Computed values

| Formula | Space group | Method | C_abs/V of a small sphere in water (400–700 nm) [μm²/μm³] | C_abs/V of a small sphere in water (700–1350 nm) [μm²/μm³] |
|---|---|---|---|---|
| AgPtPdFe | #99 | r²SCAN | 14 | 4.9 |
| ZnCu₆Ni₅ | #65 | r²SCAN | 19 | 4.2 |
| BiSr₂F₈ | #71 | r²SCAN | 5.2 | 2.4 |
| PtCu2AuZn4 | Pmm2 | r²SCAN | 27 | 1.7 |
| Fe₃W | #71 | r²SCAN | 10 | 3.9 |
| Ir₆Ru₂V | #12 | r²SCAN | 6.8 | 2.1 |
| Ru₂Ag₃LiO₆ | #12 | r²SCAN | 9.1 | 3.7 |
| AlIn₂Y₂ | #127 | r²SCAN | 15 | 5.6 |